Computed values

1. RbFeMo2O8 (space group P-3m1, no. 164): B3LYP (remark: in its own antiferromagnetic order) magnetic moment 0.00 μB/atom
2. MnS2 (space group Fd-3m, no. 227): r2SCAN meta-GGA wavelength (dip in reflectance) 470 nm, reflectance (dip in reflectance) 37 %
3. Ti3Mo (space group Fm-3m): r2SCAN meta-GGA magnetic moment 0.67 μB/atom
4. Ni2FeGe (space group P2_1/m, no. 11): r2SCAN meta-GGA magnetic moment 0.00 μB/atom
5. 2H-WTe2, temperature: 600, bands: hse06, carriers: electrons, doping: 19: r2SCAN's bands fitted to HSE06's (with spin-orbit coupling) band gap of the bands used, in HSE06 with spin-orbit coupling 0.99 eV
6. La2BeSb4 (space group P-4m2, no. 115): r2SCAN+rVV10 resistivity times mean free path along worst axis 70.8 ×10⁻¹⁶ Ω m²
7. V5Si3 (space group P6_3/mcm, no. 193), Sb at the Si position, 1 of 12 replaced: r2SCAN meta-GGA (remark: doubtful) lattice constant a 7.137 Å, lattice constant c 4.836 Å, mean distance from the doped site to its 11 nearest neighbours 2.732 Å, change in volume per atom 2.162 %
8. Ti–Zr–Ta–O glass (16.3 at.% Ti, 11.4 at.% Zr, 4.9 at.% Ta and 67.5 at.% O): r2SCAN+rVV10 (remark: a learned potential made the glass; this method failed its lab check; its conductivities tend to be low) Allen-Feldman thermal conductivity at 300 K 1.02 W/(m K), thermal diffusivity at 300 K 0.396 mm²/s
9. La8CuSn2 (space group C2/m, no. 12): r2SCAN meta-GGA states at Fermi level with spin-orbit coupling 0.96 per eV per atom
10. AgS2 (space group Pa-3, no. 205): r2SCAN+rVV10 shear modulus 23 GPa, Young's modulus 62 GPa
11. Sc4Ru2ZnSn (space group R-3m, no. 166): r2SCAN meta-GGA reflectance (450 nm) 45 %, reflectance (550 nm) 44 %, reflectance (633 nm) 42 %, reflectance (650 nm) 41 %
12. SrIrGe3 (space group I4mm): r2SCAN meta-GGA rms displacement along one axis at 298 K (Sr) 0.091 Å, rms displacement along one axis at 298 K (Ir) 0.071 Å, rms displacement along one axis at 298 K (Ge) 0.089 Å
13. Bi4STe5 (space group Cm, no. 8), shear strain of +1.5% between the [010] and [001] directions: rev-vdW-DF2 electron effective mass 0.14 m_e
14. PaOBr (space group R-3m, no. 166): r2SCAN+rVV10 nearest neighbours (Pa–O) 2.29 Å, nearest neighbours (Pa–Br) 3.07 Å
15. NiSeS(001) slab (space group P2_13, no. 198), thickness t = 11.3 Å: r2SCAN+rVV10 (remark: doubtful: it includes the strain energy of another functional's geometry) surface energy 0.53 J/m2
16. Y6Fe2Sn (space group Immm): r2SCAN meta-GGA magnetisation 0.089 T, spin polarisation at Fermi level -12 %